Computed values

crystal  symmetry  functional  result
InAlO3  Cm  SCAN  unit cell volume (20 atoms) 220.6 Å³
YBiTe3  R3m  r2SCAN+D4  cell volume V (hexagonal axes, Z = 3) 523.0 Å³
tetragonal BiB₃O₆  I4̄2d  r²SCAN  unit-cell volume (Z = 4) 406.0 Å³; volume per atom 10.15 Å³
tetragonal GaIn₅Pd₂Ir₄  I4/mmm  GGA-PBEsol  volume of the unit cell 390.5 Å³; number of formula units Z 2; volume per atom 16.27 Å³
hexagonal Al₆Zn₂Ni  P6̄2m  r2SCAN+rVV10  unit cell volume (Z = 1) 133.9 Å³
tetragonal Ca₂KCsP₂  P4mm  r²SCAN  cell volume 200.3 Å³; number of formula units Z 1
WP2  Cmc21  r2SCAN+SOC  volume of the conventional unit cell 177.3 Å³; number of atoms in the cell 12
tetragonal Ca₅Te₃  I4/mmm  r2SCAN+rVV10  unit cell volume (Z = 2) 577.9 Å³; volume per atom 36.12 Å³
tetragonal W₂Ni₂Si₃Ge  P4mm  GGA-PBEsol  unit cell volume 103.2 Å³; number of atoms in the cell 8
Ca7B2  C2/m  r²SCAN  cell volume V (Z = 16) 4674 Å³; volume per atom 32.46 Å³
cubic Sn₃InNi₂  Pn3̄m  GGA-PBEsol  unit-cell volume (12 atoms) 234.4 Å³; volume per atom 19.53 Å³
monoclinic Ga₄Sb₃As  Cm  GGA-PBE  unit cell volume (16 atoms) 454.3 Å³
orthorhombic TiGeSiO₆  I2₁2₁2₁  HSE  unit cell volume (Z = 4) 483.8 Å³
HgIn2Te4  I-42m  rev-vdW-DF2  unit-cell volume 495.2 Å³; number of atoms in the cell 14
cubic ZnCd₂Ge  F4̄3m  r²SCAN  unit cell volume 316.5 Å³; number of formula units Z 4
hexagonal PdZrMg  P6̄2m  DFT-LDA  volume of the conventional unit cell (9 atoms) 161.6 Å³; volume per atom 17.96 Å³
cubic BaFeO3  Pm-3m  r²SCAN  unit cell volume 61.15 Å³; number of formula units Z 1
rhombohedral YSb₃Te₆  R3m  r2SCAN+rVV10  conventional cell volume (hexagonal axes) 993.0 Å³; number of atoms in the cell 30; volume per atom 33.10 Å³
SrRhNi  Imma  SevenNet-0 (machine-learned potential)  cell volume V (12 atoms) 221.1 Å³; volume per atom 18.43 Å³
tetragonal MnNiMg₄Li₂O₈  I4/mmm  r2SCAN+rVV10  conventional cell volume (Z = 2) 275.2 Å³
Fe3CoMn2  C2/m  SevenNet-0 (machine-learned potential)  volume of the conventional unit cell (Z = 2) 127.9 Å³
CsCl-type AlNi  -  AM05  unit cell volume 23.45 Å³; number of atoms in the cell 2
FeGaO3  R-3  r2SCAN+U  volume of the conventional unit cell (hexagonal axes) 298.8 Å³; number of atoms in the cell 30
hexagonal SnNbTi  P6₃/mmc  r²SCAN  conventional cell volume 110.4 Å³; number of formula units Z 2
orthorhombic GaAlCO  Pmm2  SevenNet-l3i5 (machine-learned potential)  cell volume V (4 atoms) 47.98 Å³; volume per atom 11.99 Å³
tetragonal TiSr₂SiO₆  I4₁/amd  r²SCAN  conventional cell volume (Z = 8) 867.2 Å³
trigonal GeSi₂  P3m1  GFN1-xTB (tight binding)  unit cell volume (6 atoms) 136.4 Å³
monoclinic MoMgO₄  P2₁/m  r2SCAN+U  unit-cell volume (Z = 12) 946.8 Å³; volume per atom 13.15 Å³
monoclinic SrSeF  C2/m  r2SCAN+U  unit-cell volume 525.8 Å³; number of formula units Z 8
orthorhombic Co₅RuTaCu  Pmm2  MACE-MPA-0 (machine-learned potential)  unit cell volume 97.64 Å³; number of atoms in the cell 8; volume per atom 12.20 Å³
monoclinic Ni₃NbSe₅  C2/m  r2SCAN+rVV10  unit cell volume (Z = 4) 647.3 Å³
hexagonal Ni₂ZrGe  P6₃/mmc  GGA-PBEsol  conventional cell volume 112.2 Å³; number of atoms in the cell 8